Formula; Space group; Method; Reflectance (450 nm) [%]; Reflectance (550 nm) [%]; Reflectance (633 nm) [%]; Reflectance (650 nm) [%]
Mg3N3W; Cmcm; DFT (r2SCAN); 36; 34; 30; 29
Ca2MoNi3P4; P-4m2; DFT (r2SCAN); 45; 48; 54; 54